Calculated properties

Al11InSb12 (Cm) | DFT (r2SCAN) (remark: doubtful: it includes the strain energy of another functional's geometry) | InSb–AlSb mixing energy (Cmcm endmembers as reference): 10.69 meV per atom
Ni2SeS (P3m1) | DFT (r2SCAN) | total magnetic moment per atom: 0.00 μB/atom
Ti4Ga2CN (P-3m1) | DFT (r2SCAN) | elastic stiffness C11: 311 GPa | elastic stiffness C12: 63.4 GPa | elastic stiffness C13: 97.8 GPa | elastic stiffness C33: 289 GPa | elastic stiffness C44: 125 GPa | elastic stiffness C14: 1.8 GPa
Ca2O2F2 (C2/m) | DFT (r2SCAN) | vibrational contribution to the free energy at 50 K: 55 meV per atom | vibrational contribution to the free energy at 100 K: 54 meV per atom | vibrational contribution to the free energy at 200 K: 45 meV per atom | vibrational contribution to the free energy at 298 K: 28 meV per atom | vibrational contribution to the free energy at 600 K: -65 meV per atom | vibrational contribution to the free energy at 1000 K: -245 meV per atom
SnAl2OCl6 (P2_1/c) | r²SCAN+rVV10 | linear pressure coefficient of E_g: -31.4 meV/GPa | calculated band gap volume deformation potential: 0.38 eV | K: 12.1 GPa
ZnRb2O2 (P2_1/c) | DFT (r2SCAN) | average Rb Bader charge: 0.81 e | average Zn Bader charge: 1.10 e | average O Bader charge: -1.36 e
Ba4GeI4 (C2/m) | r²SCAN+rVV10 | n(Ba 5p) per atom summed over filled states: 6.0 | barycentre of the filled part of the Ba 5p band referenced to the valence band edge E_v: -14.13 eV | n(Ge 4s) per atom summed over filled states: 1.7 | barycentre of the filled part of the Ge 4s band referenced to the valence band edge E_v: -6.60 eV | n(Ge 4p) per atom summed over filled states: 4.5 | barycentre of the filled part of the Ge 4p band referenced to the valence band edge E_v: -0.38 eV
Gd6RuSi2S14 (P3) | DFT (r2SCAN) | depth of the other spin channel's band edge below the valence band maximum: 0.03 eV | energy of the other spin channel's band edge above the conduction band minimum: 0.10 eV